When a (001) slab of tetragonal ordered Hg₀.₅Zn₀.₅Te (#115) (outermost layer half a layer of Hg, subsurface Te, from the bulk band edges) is calculated with HSE, the E_vac − E_CBM is 4.14 eV. When tetragonal CaAgBi₂ (#129) is calculated with r²SCAN+rVV10, the mean atomic volume is 26.7 A^3/atom. We ran r²SCAN on tetragonal Fe₇Zn (#139) and found that its electric field gradient Vzz at Zn is 1.03 ×10²¹ V/m², its η of the EFG at Zn is 0.00, its magnitude of CQ(Zn) is 3.05 MHz and its highest pure quadrupole resonance frequency of zinc is 0.914 MHz. We ran r²SCAN on orthorhombic Y₃Os (#62) and found that its mean Y Bader volume is 21.8 Å3 and its mean Os Bader volume is 41.9 Å3. We ran r²SCAN+DMFT at 600 K with a fixed double counting, paramagnetic on Co2Rh (P63/mmc) and found that its DMFT-calculated electronic gap of the paramagnet is 0.0 eV, its largest equal-time local moment along one axis in DMFT is 1.61 μB and its maximum single-axis long-lived local moment of the paramagnetic phase from DMFT is 0.76 μB. We ran r²SCAN on NaCeBe2H8 (R-3) and found that its Ce local moment is 0.92 μB. When S on O's site in C22H24N4O4Zn (P-1) (site 2i at 0.16 0.16 0.03) is calculated with r²SCAN+rVV10 with HSE06 band edges, the zero-phonon line for electron capture in charge state +1 is 2.65 eV, the reorganisation energy λ for electron capture by a centre of charge +1 is 0.18 eV, the Eem (radiative e⁻ capture, initial charge +1) is 2.47 eV and the free-to-bound emission linewidth at room temperature (electron capture in charge state +1) is 0.23 eV. We ran r²SCAN+U+rVV10 on triclinic Mn(H₂PO₄)₂·4H₂O (#2) and found that its C44 is 12.7 GPa, its C55 is 12.1 GPa, its C66 is 15.8 GPa, its C14 is 0.8 GPa, its C15 is -1.8 GPa and its C16 is -4.5 GPa. We ran r²SCAN on hexagonal LaP₃O₉·3H₂O (#174) and found that its C11 is 63.8 GPa, its C12 is 9.1 GPa, its C13 is 40.7 GPa, its C33 is 145 GPa and its C44 is 13.1 GPa. We ran r²SCAN+U on Na4CoO3 (Cc) and found that its Pugh's ratio B/G is 2.34, its speed of sound (longitudinal) is 5.33 km s⁻¹, its vt is 2.78 km s⁻¹, its mean sound speed is 3.11 km s⁻¹, its Debye characteristic temperature is 380 K and its minimum lattice thermal conductivity is 1.0 W/(m·K). When CuTi2Sb3 (P-4m2) (+5.4% shear strain between [100] and [001]) is calculated with DFT-LDA, the average DOS within approximately ±0.2 eV of the Fermi level is 0.771 states/eV per atom, the E_strained − E_unstrained is 8.955 meV atom⁻¹ and the shear stress is 2.804 GPa. We ran HSE on monoclinic Li₂B₁₂H₁₂ (#14) and found that its theoretical lowest direct bandgap is 6.88 eV and its theoretical Eg (with SOC) is 6.88 eV. We ran r²SCAN on tetragonal Hf₂NiAl₈ (#123) and found that its DOS(EF) (with SOC) is 0.37 per eV per atom and its SOC-corrected cohesive energy is 4.56 eV/atom. When tetragonal Sc₂Sb (#129) is calculated with r²SCAN, the Curie temperature is 118 K, the magnetic transition temperature from mean-field theory (MFT) is 215 K, the ΘCW is 215 K and the magnon energy bandwidth is 697 meV. When hexagonal Rb₂PuSi₃O₉ (#176) is calculated with r²SCAN+U, the net spin moment is 0.27 μB per atom. When the oxygen–magnesium complex (Oᵢ–Mg_Si) in β-Si₃N₄ is calculated with HSE (remark: Mg_Si–O_i can rearrange into a lower defect), the metastable E(3-/2-) - E_VBM is 3.90 eV and the metastable E_CBM - E(3-/2-) is 1.87 eV. We ran DFT-LDA on neutral silver on the rubidium site (Ag_Rb) in monoclinic RbAg₃Se₂ (#12) (36-atom cell, from the pure elements) (remark: doubtful: it includes the strain energy of another functional's geometry) and found that its E_f is 3.36 eV. When Ruddlesden–Popper K₃Cd₂F₇ is calculated with LAK, the theoretical smallest valence-to-conduction band gap at the same k-point is 5.279 eV. When monoclinic NiPd₂Sn₄ (#12) is calculated with r²SCAN, the spectral width of the hyperbolic regime is 0.00 eV and the avg. Im ε_inter for λ from 800 to 2500 nm is 44. When tetragonal LaOF (101)/cubic Ir (111) is calculated with r²SCAN+rVV10 (remark: this method missed its lab check), the normal component of the film's electronic dielectric tensor is 3.42. When monoclinic C₂₆H₃₉Cl₂N₂O₄Sc (#5) is calculated with HSE, the theoretical lowest direct bandgap is 4.27 eV and the theoretical Eg (with SOC) is 4.26 eV. We ran r²SCAN on PtAu8Zn2 (C2/m) and found that its closest Au–Zn contact distance is 2.74 Å and its closest Pt–Au contact distance is 2.80 Å. We ran r²SCAN with HSE06 band edges on a fluorine atom occupying an oxygen lattice site (F_O) in monoclinic AuAsOS (#4) (site 2a at 0.08 -0.08 0.47, in the growth that favours it most) and found that its defect formation energy at mid-gap is 1.09 eV. We ran phonons at Γ and the response to a field (r²SCAN+D4) on Bi2Se2S (R-3m) and found that its low-frequency dielectric constant used as input to AMSET is 56.0 and its effective POP energy is 25 meV.